Calculated properties

Q: What does r2SCAN+U give for Ni₂PuO₆ (space group Pnnm)?
A: The bulk resistivity times mean free path along the axis where the product is largest is 174 ×10⁻¹⁶ Ω m² and the transport spin polarization Pt is 100 %.

Task: estimate the PET-MAD-S 1.6 (machine-learned potential) result for MgTiRuIr (space group F-43m) (+2% biaxial strain in the (111) plane, other dimensions held).
Answer: softest optical mode frequency at q = 0 (negative if unstable) 157.2 cm⁻¹

Task: estimate the r²SCAN result for UCo(211) surface (space group I2₁3) (top layer UCo, then U).
Answer: electron work function 3.39 eV

Q: What does r2SCAN+U give for USnCl₆ (space group P-31c)?
A: The principal component of the electric field gradient at the tin site is -0.45 ×10²¹ V/m², the asymmetry parameter of the electric field gradient at Sn is 0.00, the principal component of the electric field gradient at the chlorine site is 7.58 ×10²¹ V/m², the asymmetry parameter of the electric field gradient at Cl is 0.36, the Cl NQCC (absolute value) is 15.0 MHz and the max. NQR freq. (Cl) is 7.65 MHz.

Q: What does HSE give for BaTa₂Nb₂O₆ (space group P4/mmm)?
A: The computed E_gap with SO coupling is 0.00 eV.

Task: estimate the r²SCAN result for Cu2ZnSiTe4 (space group I-4).
Answer: softest optical mode frequency at q = 0 (negative if unstable) 58.01 cm⁻¹

Q: What does GGA-PBEsol give for W₅Cu (space group P4/mmm) (at the lattice parameters of Nb₅Cu)?
A: The near-Fermi-level density of states (DOS, window half-width ≈ 0.2 eV) is 0.642 states/eV per atom, the direction-averaged Drude plasma frequency is 3.826 eV, the free-carrier plasma energy in the ab plane is 3.683 eV, the free-carrier plasma energy in the c direction is 4.098 eV, the product of resistivity and electron mean free path, averaged over directions is 13.78 10⁻¹⁶ Ω m² and the in-plane ρλ product is 15.01 10⁻¹⁶ Ω m².

Q: What does r²SCAN give for Nb substituting for Zr in YZrMo4 (space group F-43m) (1 in 4)?
A: The lattice constant a is 7.669 Å, the average distance from the dopant site to its 16 nearest neighbors is 3.200 Å and the relative change in mean atomic volume is -0.833 %.

Q: What does r2SCAN+rVV10 and r2SCAN give for ZnC₈O₄F₄·4H₂O (space group P-1)?
A: The electron polaron coupling constant α is 6.16, the hole Fröhlich coupling constant is 9.71 and the mean polar LO phonon energy is 59 meV.

Q: What does r2SCAN+rVV10 give for C₉H₁₃NO₄ (space group P2₁)?
A: The shortest H–O bond length is 0.98 Å, the shortest C–H bond length is 1.08 Å, the shortest C–N bond length is 1.27 Å and the shortest C–O bond length is 1.35 Å.

Task: estimate the r2SCAN+rVV10 result for Tl₃CeBi₃Se₈ (space group R-3m).
Answer: E_above_hull 37 meV per atom, atomization energy per atom 3.46 eV/atom, density ρ 7.17 g cm⁻³ and ΔHf (incl. SOC) -0.667 eV/atom

Q: What does r2SCAN+rVV10 with HSE06 band edges give for Ni_Bi in Rb₃Ac₂BiS₆ (space group C2/m)?
A: The zero-phonon line energy E_ZPL for capture of a hole by the defect with charge -2 is 2.24 eV, the structural relaxation energy after a defect of charge -2 captures a hole is 0.71 eV, the average phonon energy ⟨ħω⟩ for hole trapping at a defect of charge -2 is 20 meV, the lower bound on the Huang–Rhys factor S for hole capture in charge state -2 is 35.3, the ΔEb (classical, nonradiative hole capture, q = -2) is 0.82 eV and the Eem (radiative h⁺ capture, initial charge -2) is 1.53 eV.

Task: estimate the r²SCAN result for NbBO₄ (space group I-4).
Answer: computed energy band gap 4.96 eV

Task: estimate the r²SCAN result for BaSr₃Sn₄O₁₂ (space group Pm).
Answer: mean atoms-in-molecules (AIM) charge on Ba 1.57 e, mean atoms-in-molecules (AIM) charge on Sr 1.63 e, mean atoms-in-molecules (AIM) charge on Sn 2.59 e and mean atoms-in-molecules (AIM) charge on O -1.40 e

Q: What does HSE give for AgGaGeO₄(112) surface (space group I-4) (top layer a half layer of O, then AgGaGe, from the bulk band edges)?
A: The E_vac − E_CBM is 4.44 eV.

Task: estimate the r2SCAN+U result for CsRb₂CeF₆ (space group P2₁/c).
Answer: enthalpy of formation -3.52 eV/atom

Q: What does r2SCAN+rVV10 give for NaCuInBr₆ (space group C2)?
A: The E_above_hull is 44 meV per atom, the atomization energy per atom is 2.81 eV/atom and the density ρ is 4.52 g cm⁻³.

Task: estimate the r2SCAN-L result for SnPb₄S₂Te₃ (space group Cm) (remark: doubtful).
Answer: directionally averaged hole effective mass (harmonic mean) 0.207 mₑ

Task: estimate the r²SCAN result for Ca₃AsClBr₂ (space group P4/mmm).
Answer: softest optical mode frequency at q = 0 (negative if unstable) 42.18 cm⁻¹, mean high-frequency relative permittivity 4.381, n∞ (orientational average) 2.093 and Δn (ne − no) 0.042

Task: estimate the r²SCAN result for hafnium indium carbide (Hf₂InC) (space group R3m).
Answer: bulk modulus 137 GPa

Task: estimate the r2SCAN+U, by a search for non-collinear orders result for cubic Mn-I boracite (Mn₃B₇O₁₃I).
Answer: total magnetization from a noncollinear calculation 0.00 μB per formula unit

Task: estimate the r2SCAN+U result for molybdenum dioxide (MoO₂) (space group Pnma).
Answer: bulk modulus 179 GPa

Q: What does r2SCAN+rVV10 with HSE06 band edges give for the Fm-3m PbS (100)/Pnma GaO₂H (100) heterojunction?
A: The ΔEv (film relative to the substrate) is 4.32 eV.

Task: estimate the r²SCAN result for Ni₂CuAuZn₄ (space group R-3m).
Answer: abs. cross section per particle volume (small sphere in water, 400–700 nm) 22 μm²/μm³ and abs. cross section per particle volume (small sphere in water, 700–1350 nm) 4.0 μm²/μm³

Q: What does r²SCAN give for a dilute O solute in Sc₃TiC₂ (space group R-3m)?
A: The E_sol(O_C) is -7.01 eV, the solution energy of O on the C site at saturation is -0.16 eV and the misfit volume of substitutional oxygen on the carbon sublattice is -5.9 Å3.

Q: What does r²SCAN give for CuMgP₄O₁₂ (space group C2/c) (T = 600 K)?
A: The phononic part of the thermal conductivity for heat flow along the crystallographic a axis is 1.4 W/m-K, the b-axis lattice thermal conductivity is 1.4 W/m-K and the c-axis lattice thermal conductivity is 1.4 W/m-K.

Task: estimate the r2SCAN and HSE06 result for Gd₃Y₅O₁₂ (space group P1) (remark: signs depend on the cell's orientation).
Answer: d21 0.0 pC/N, d22 0.0 pC/N, d23 0.0 pC/N, d24 0.1 pC/N, d25 0.0 pC/N and d26 0.1 pC/N

Task: estimate the r²SCAN result for cubic perovskite RbPaO₃.
Answer: modulus of rigidity (G) 71 GPa and tensile modulus 183 GPa

Task: estimate the r2SCAN+rVV10 result for C2/m Ta₂Te₃ (20-1) deposited on P2₁/c La₂Si₂O₇ (001) (remark: this method failed a lab check: work of separation).
Answer: work per unit area to separate the interface into two free surfaces 0.25 J m-2

Task: estimate the r²SCAN result for Y2PtGe6 (space group Cmce).
Answer: Y 4d PDOS per atom integrated over occupied states 2.1, barycentre of the filled part of the Y 4d band referenced to the Fermi energy -2.91 eV, Pt 5d PDOS per atom integrated over occupied states 8.9, barycentre of the filled part of the Pt 5d band referenced to the Fermi energy -4.41 eV, Ge 4s PDOS per atom integrated over occupied states 1.4 and barycentre of the filled part of the Ge 4s band referenced to the Fermi energy -9.04 eV

Q: What does r2SCAN + spin-orbit coupling give for BaCu₄As₂ (space group R-3m) (remark: The undoped crystal's own electrons and holes change the coefficient by 10 μV/K or more up to 10²¹ per cm³ at 300 K, up to 10²¹ at 600 K and up to 10²¹ at 900 K, and the second set's often at heavier doping and lower temperature too. Those values, of which some even have their sign reversed, hang on the overlap, and on giving electrons and holes the same relaxation time. r2SCAN can close a real gap)?
A: The Seebeck coefficient S of the undoped material at 300 K is -5 μV K⁻¹.

Task: estimate the r2SCAN+rVV10 result for a-Al₀.₄₆B₀.₃Si₀.₂₄O₀.₈₈N₀.₄₉ (remark: a learned potential made the glass).
Answer: density ρ 2.698 g cm⁻³, tensile modulus 132.836 GPa, average cation coordination number 3.855, bond length (mean) 1.701 Å and formation energy per atom (E_form) -2.226 eV/atom